- TiNbZnSn in Pmmm: DFT (r2SCAN) 5s orbital population per Sn atom (occupied states) 1.4, occupied Sn 5s band centre relative to EF -8.58 eV, 5p orbital population per Sn atom (occupied states) 3.3, occupied Sn 5p band centre relative to EF -3.64 eV
- Zn6AuCo in P4/mmm, #123: DFT (r2SCAN) 3d orbital population per Co atom (occupied states) 8.0, occupied Co 3d band centre relative to EF -2.34 eV, 5d orbital population per Au atom (occupied states) 9.8, occupied Au 5d band centre relative to EF -5.63 eV, 3d orbital population per Zn atom (occupied states) 10, occupied Zn 3d band centre relative to EF -8.00 eV
- Ca2La7 in P-31m: DFT (r2SCAN) 5d orbital population per La atom (occupied states) 2.4, occupied La 5d band centre relative to EF -0.87 eV, 4f orbital population per La atom (occupied states) 0.1, occupied La 4f band centre relative to EF -0.65 eV
- Zn3AuBa2Ge4 in P-4m2, #115: DFT (r2SCAN) 5p orbital population per Ba atom (occupied states) 6.0, occupied Ba 5p band centre relative to EF -13.41 eV, 5d orbital population per Au atom (occupied states) 9.7, occupied Au 5d band centre relative to EF -4.77 eV, 3d orbital population per Zn atom (occupied states) 10, occupied Zn 3d band centre relative to EF -7.48 eV
- Al10Fe2Th in Cmcm, #63: DFT (r2SCAN) 6d orbital population per Th atom (occupied states) 3.2, occupied Th 6d band centre relative to EF -3.06 eV, 5f orbital population per Th atom (occupied states) 0.6, occupied Th 5f band centre relative to EF -1.52 eV, 3d orbital population per Fe atom (occupied states) 7.1, occupied Fe 3d band centre relative to EF -1.73 eV
- ZnPd6La2 in P-3m1, #164: DFT (r2SCAN) 3d orbital population per Zn atom (occupied states) 10, occupied Zn 3d band centre relative to EF -7.22 eV
- PaCsSb2 in R-3m, #166: r2SCAN+rVV10 5p orbital population per Cs atom (occupied states) 6.0, occupied Cs 5p band center relative to the valence band maximum -9.05 eV, 6d orbital population per Pa atom (occupied states) 2.9, 5f orbital population per Pa atom (occupied states) 1.6, occupied Pa 5f band center relative to the valence band maximum -0.43 eV, 5s orbital population per Sb atom (occupied states) 1.5
- Pt3Pd4Cr2 in C2/m, #12: DFT (r2SCAN) 3d orbital population per Cr atom (occupied states) 4.8, occupied Cr 3d band centre relative to EF -1.88 eV, 4d orbital population per Pd atom (occupied states) 9.3, occupied Pd 4d band centre relative to EF -2.97 eV, 5d orbital population per Pt atom (occupied states) 9.0, occupied Pt 5d band centre relative to EF -3.25 eV
- BaCuP in P-6m2: DFT (r2SCAN) 5p orbital population per Ba atom (occupied states) 6.0, occupied Ba 5p band centre relative to EF -13.90 eV, 3d orbital population per Cu atom (occupied states) 9.8, occupied Cu 3d band centre relative to EF -3.24 eV, 3p orbital population per P atom (occupied states) 4.7, occupied P 3p band centre relative to EF -2.90 eV
- CrB-type YbSi in Cmcm, #63: DFT (r2SCAN) 5d orbital population per Yb atom (occupied states) 1.8, occupied Yb 5d band centre relative to EF -3.09 eV, 4f orbital population per Yb atom (occupied states) 13.7, occupied Yb 4f band centre relative to EF -0.31 eV, 3p orbital population per Si atom (occupied states) 2.8, occupied Si 3p band centre relative to EF -2.92 eV
- InNiNa2F7 in Pnma, #62: r2SCAN+U 2p orbital population per F atom (occupied states) 5.7, occupied F 2p band center relative to the valence band maximum -2.68 eV
- MgCaSrSbAs in Cmc21, #36: r2SCAN+rVV10 4p orbital population per As atom (occupied states) 5.0, occupied As 4p band center relative to the valence band maximum -1.92 eV
- Pd6LaB in R-3m, #166: DFT (r2SCAN) 2p orbital population per B atom (occupied states) 2.3, occupied B 2p band centre relative to EF -4.75 eV
- In4Tl3NaI8 in R-3m, #166: r2SCAN+rVV10 6s orbital population per Tl atom (occupied states) 2.0, occupied Tl 6s band center relative to the valence band maximum -4.85 eV, 6p orbital population per Tl atom (occupied states) 1.0, 5s orbital population per In atom (occupied states) 1.9, occupied In 5s band center relative to the valence band maximum -3.22 eV, 5p orbital population per In atom (occupied states) 1.0
- In2PdSrGe in I4mm, #107: DFT (r2SCAN) 4s orbital population per Ge atom (occupied states) 1.5, occupied Ge 4s band centre relative to EF -8.34 eV, 4p orbital population per Ge atom (occupied states) 3.2, occupied Ge 4p band centre relative to EF -2.55 eV
- AgCsBrF in P63mc, #186: r2SCAN+rVV10 2p orbital population per F atom (occupied states) 5.8, occupied F 2p band center relative to the valence band maximum -2.35 eV
- ZnAuAgTi in F-43m, #216: DFT (r2SCAN) 3d orbital population per Zn atom (occupied states) 10, occupied Zn 3d band centre relative to EF -7.54 eV
- BaMnRhAs2 in I-4m2: DFT (r2SCAN) 5p orbital population per Ba atom (occupied states) 6.0, occupied Ba 5p band centre relative to EF -13.94 eV, 3d orbital population per Mn atom (occupied states) 5.6, occupied Mn 3d band centre relative to EF -3.01 eV, 4d orbital population per Rh atom (occupied states) 8.4, occupied Rh 4d band centre relative to EF -2.81 eV
- ZnZr2Ge in P21/m, #11: DFT (r2SCAN) 4d orbital population per Zr atom (occupied states) 3.2, occupied Zr 4d band centre relative to EF -1.59 eV, 3d orbital population per Zn atom (occupied states) 9.9, occupied Zn 3d band centre relative to EF -7.24 eV, 4s orbital population per Ge atom (occupied states) 1.4, occupied Ge 4s band centre relative to EF -8.98 eV
- PtSbS in Pca21, #29: DFT (r2SCAN) 3p orbital population per S atom (occupied states) 4.5, occupied S 3p band centre relative to EF -4.20 eV
- ScCoTe in F-43m, #216: DFT (r2SCAN) 5p orbital population per Te atom (occupied states) 4.4, occupied Te 5p band center relative to the valence band maximum -4.76 eV
- IrRh2Sc3 in P-3m1, #164: DFT (r2SCAN) 3d orbital population per Sc atom (occupied states) 1.8, occupied Sc 3d band centre relative to EF -2.81 eV, 4d orbital population per Rh atom (occupied states) 8.4, occupied Rh 4d band centre relative to EF -2.91 eV, 5d orbital population per Ir atom (occupied states) 8.1, occupied Ir 5d band centre relative to EF -3.10 eV
- Ga4Rh5Ti in P4/mmm, #123: DFT (r2SCAN) 3d orbital population per Ti atom (occupied states) 2.7, occupied Ti 3d band centre relative to EF -2.50 eV, 4d orbital population per Rh atom (occupied states) 8.4, occupied Rh 4d band centre relative to EF -3.16 eV, 4s orbital population per Ga atom (occupied states) 1.0, occupied Ga 4s band centre relative to EF -8.18 eV
- NiTeO2 in P1, #1: r2SCAN+U 2p orbital population per O atom (occupied states) 5.1, occupied O 2p band center relative to the valence band maximum -4.00 eV
- Ta2CTe2 in P-3m1, #164: r2SCAN+rVV10 5p orbital population per Te atom (occupied states) 4.2, occupied Te 5p band centre relative to EF -3.47 eV
- FeCrV2 in P4/mmm, #123: DFT (r2SCAN) 3d orbital population per V atom (occupied states) 3.9, occupied V 3d band centre relative to EF -2.08 eV, 3d orbital population per Cr atom (occupied states) 5.2, occupied Cr 3d band centre relative to EF -1.96 eV, 3d orbital population per Fe atom (occupied states) 6.7, occupied Fe 3d band centre relative to EF -2.86 eV
- Sr8TlIn2 in C2/m: DFT (r2SCAN) 6s orbital population per Tl atom (occupied states) 1.7, occupied Tl 6s band centre relative to EF -6.45 eV, 6p orbital population per Tl atom (occupied states) 3.7, occupied Tl 6p band centre relative to EF -0.99 eV, 5s orbital population per In atom (occupied states) 1.6, occupied In 5s band centre relative to EF -5.13 eV
- CaBiAs2O8 in I-4, #82: DFT (r2SCAN) 4p orbital population per As atom (occupied states) 1.2, occupied As 4p band centre relative to EF -4.88 eV, 2p orbital population per O atom (occupied states) 5.0, occupied O 2p band centre relative to EF -2.55 eV
- Ni2AsTe2 in P63/mmc: r2SCAN+rVV10 5s orbital population per Te atom (occupied states) 1.9, occupied Te 5s band centre relative to EF -11.68 eV, 5p orbital population per Te atom (occupied states) 4.2, occupied Te 5p band centre relative to EF -3.46 eV
- PbAgF4 in I4/mcm, #140: DFT (r2SCAN) 2p orbital population per F atom (occupied states) 5.6, occupied F 2p band center relative to the valence band maximum -3.30 eV
- Ag2PdSr2 in C2/m, #12: DFT (r2SCAN) 4d orbital population per Pd atom (occupied states) 9.7, occupied Pd 4d band centre relative to EF -2.32 eV, 4d orbital population per Ag atom (occupied states) 9.9, occupied Ag 4d band centre relative to EF -4.89 eV
- RhNiBi2O6 in P21/c, #14: r2SCAN+U 4d orbital population per Rh atom (occupied states) 7.1, occupied Rh 4d band centre relative to EF -3.04 eV, 2p orbital population per O atom (occupied states) 5.0, occupied O 2p band centre relative to EF -3.79 eV